Simulation summary

Ru6Ta6AsTe23 (1 0 0) (Cm, No. 8) by RPBE => ΔE_ads(CO) at the RPBE level 0.21 eV